Calculated properties

compound  symmetry  method  remark  result
Ba3Si4  P42/mnm, #136  r2SCAN  -  cell volume V (Z = 4) 877.8 Å³
Ba2La2Nd2Mg3HfTa2O18  P-3, #147  r2SCAN  -  cell volume V (Z = 1) 390.0 Å³
HfZrTi2O8  C2/m, #12  SevenNet-0 (machine-learned potential)  -  cell volume V 250.5 Å³; number of formula units Z 2
ordered In0.4Ga0.6P  Cm, #8  r2SCAN  -  cell volume V 446.0 Å³; number of atoms in the cell 20
Cu2CdGeTe2Se2  C2  HSE06  -  cell volume V (Z = 2) 416.6 Å³
Mn2CoPt2Pd3  Amm2, #38  r2SCAN  -  cell volume V 233.0 Å³; number of formula units Z 2; volume per atom 14.56 Å³
CuAu-ordered InGaP2  P-4m2, #115  MACE-MPA-0 (machine-learned potential)  -  cell volume V 95.10 Å³; number of formula units Z 1; volume per atom 23.77 Å³
Ba3Se2Te  P-3m1, #164  PBEsol  -  cell volume V (Z = 1) 223.4 Å³
CoAl2O4 spinel  -  HSE06  -  cell volume V 530.3 Å³; number of formula units Z 8
Co4IrAl5  C2/m  SevenNet-l3i5 (machine-learned potential)  -  cell volume V (20 atoms) 242.2 Å³; volume per atom 12.11 Å³
BeHfSi  P63/mmc, #194  WC  -  cell volume V 83.42 Å³; number of formula units Z 2
CsInSe2  C2/c, #15  r2SCAN+rVV10  -  cell volume V 2254 Å³; number of atoms in the cell 64
Sc2InN3  P-3m1, #164  PET-MAD-S 1.6 (machine-learned potential)  -  cell volume V (6 atoms) 70.17 Å³; volume per atom 11.69 Å³
InAl4Sb2P3  Cm  PBEsol  -  cell volume V 489.7 Å³; number of formula units Z 2; volume per atom 24.48 Å³
Hf6Al2CN  C2/m, #12  r2SCAN  -  cell volume V 339.0 Å³; number of formula units Z 2; volume per atom 16.95 Å³
Ta4Nb  I4/m, #87  PBEsol  -  cell volume V 176.4 Å³; number of formula units Z 2
HfInGa2  I4/mmm, #139  r2SCAN  -  cell volume V 295.0 Å³; number of atoms in the cell 16; volume per atom 18.44 Å³
FeTaSe3  P21/m, #11  HSE06+D3(BJ)  not the ground state  cell volume V 207.7 Å³; number of atoms in the cell 10
Mg5Ta4  I4/mmm  r2SCAN  -  cell volume V (Z = 2) 355.0 Å³
CaPdBr5  C2/c, #15  SevenNet-0 (machine-learned potential)  -  cell volume V 895.0 Å³; number of formula units Z 4
TmMoO4  I41/amd, #141  r2SCAN  -  cell volume V 329.8 Å³; number of atoms in the cell 24
Li2CrPoO6  R3, #146  r2SCAN  -  cell volume V (hexagonal axes) 334.5 Å³; number of atoms in the cell 30; volume per atom 11.15 Å³
Ca3V2O7  I4/mmm, #139  r2SCAN  -  cell volume V 271.8 Å³; number of formula units Z 2
Zr2CSi  Pmmn  PBE  -  cell volume V (Z = 2) 129.6 Å³; volume per atom 16.20 Å³
CaAl3C3  P63/mmc, #194  r2SCAN  -  cell volume V 176.8 Å³; number of atoms in the cell 14; volume per atom 12.63 Å³
Y2Au2ZnHg2  P1  r2SCAN  -  cell volume V (Z = 1) 151.1 Å³
BaAg2GeS4  I222, #23  PBEsol  -  cell volume V 365.7 Å³; number of formula units Z 2
RuAg4  R-3m, #166  HSE06  -  cell volume V (hexagonal axes, 15 atoms) 251.2 Å³; volume per atom 16.75 Å³
Ca2NiCuAs2  P-6m2, #187  r2SCAN  -  cell volume V (Z = 1) 117.6 Å³; volume per atom 19.60 Å³
ZrW6  Fmmm, #69  PBEsol  -  cell volume V 456.7 Å³; number of formula units Z 4
NaAgSn  P63/mmc, #194  PBE  -  cell volume V (Z = 2) 137.7 Å³; volume per atom 22.95 Å³
Rb2TeS2  Cmc21, #36  r2SCAN+rVV10  -  cell volume V (Z = 4) 633.6 Å³; volume per atom 31.68 Å³